First-principles data

Calculations on AuSb5 (C2/m) with r²SCAN+rVV10 yield a unit-cell volume of 320.9 Å³ and a number of atoms in the cell of 12.
With r2SCAN meta-GGA, we obtain for SiO2 (Pna21, #33) a unit-cell volume (Z = 4) of 177.6 Å³ and a volume per atom of 14.80 Å³.
Calculations on weissbergite (TlSbS2) (P-1, #2) with r2SCAN meta-GGA yield a unit-cell volume of 446.1 Å³ and a number of formula units Z of 4.
Calculations on Cu3MnAu8 (C2/m, #12) with GGA-PBEsol yield a unit-cell volume of 369.4 Å³, a number of formula units Z of 2 and a volume per atom of 15.39 Å³.
Calculations on monoclinic TaLaO4 with MACE-MPA-0 (machine-learned potential) yield a unit-cell volume (24 atoms) of 334.9 Å³.
Calculations on Al2Zn (Immm, #71) with r2SCAN meta-GGA yield a unit-cell volume of 93.72 Å³ and a number of atoms in the cell of 6.
With r²SCAN+rVV10, we obtain for Na5MgSnSb (P-6m2) a unit-cell volume of 223.0 Å³ and a number of formula units Z of 1.
Calculations on ZrCa2O4 (I4/mmm, #139) with PET-OMat-S (machine-learned potential) yield a unit-cell volume of 205.4 Å³ and a number of atoms in the cell of 14.
With r2SCAN meta-GGA, we obtain for Sr2GeS3 (C2/c, #15) a unit-cell volume of 619.6 Å³, a number of formula units Z of 4 and a volume per atom of 25.82 Å³.
Calculations on Ba2AsTaO6 (Fm-3m, #225) with GGA-PBEsol yield a unit-cell volume (40 atoms) of 561.9 Å³ and a volume per atom of 14.05 Å³.
Calculations on TaC (P-62m, #189) with GGA-PBEsol yield a unit-cell volume (Z = 3) of 71.32 Å³ and a volume per atom of 11.89 Å³.
Calculations on CuSe3Br (Pmna, #53) with r²SCAN+rVV10 yield a unit-cell volume of 497.4 Å³, a number of atoms in the cell of 20 and a volume per atom of 24.87 Å³.
With r²SCAN+U, we obtain for ordered inverse spinel TiMn2O4 a unit-cell volume (Z = 4) of 326.8 Å³.
Calculations on LiZrIrGe (F-43m) with DFT-LDA yield a unit-cell volume (Z = 4) of 235.9 Å³.
Calculations on Ba2ScNpSe6 (P21/c) with r²SCAN+rVV10 yield a unit-cell volume (20 atoms) of 582.0 Å³ and a volume per atom of 29.10 Å³.
Calculations on InCd2AgS4 (Cm, #8) with HSE06 hybrid DFT yield a unit-cell volume of 403.2 Å³ and a number of formula units Z of 2.
Calculations on SrFeAlSe4 (P4/nbm) with GGA-PBEsol yield a unit-cell volume of 357.6 Å³ and a number of formula units Z of 2.
Calculations on CdHg2Te3 (Imm2, #44) with HSE06+D3 yield a unit-cell volume of 401.5 Å³ and a number of formula units Z of 2.
With MACE-MPA-0 (machine-learned potential), we obtain for ZnCdSn2O6 (R3) a unit-cell volume (hexagonal axes, 30 atoms) of 379.7 Å³.
Calculations on HfTaC2 (P4/mmm) with GGA-PBE yield a unit-cell volume (4 atoms) of 47.44 Å³.
Calculations on ScCuS2 (P3m1, #156) with r²SCAN+D4 yield a unit-cell volume of 71.60 Å³ and a number of formula units Z of 1.
With r²SCAN+rVV10, we obtain for MgMoF8 (P-1) a unit-cell volume of 865.9 Å³ and a number of formula units Z of 7.
With HSE03, we obtain for AlRuTa2N2 (P4/nmm, #129) a unit-cell volume of 150.3 Å³ and a number of formula units Z of 2.
Calculations on ordered In0.75Ga0.25Sb (Pm, #6) with GGA-PBE yield a unit-cell volume (8 atoms) of 278.6 Å³.